{"formula": "NiFe2Pt2Si2", "sg": "Cm, #8", "xc": "hybrid DFT (HSE06)", "remark": "another spin order may be lower", "net moment [μB/formula unit]": 6.64}
{"formula": "FeRb6Ge2O8", "sg": "P-1, #2", "xc": "PBE+U", "remark": "another spin order may be lower", "net moment [μB/formula unit]": 3.99}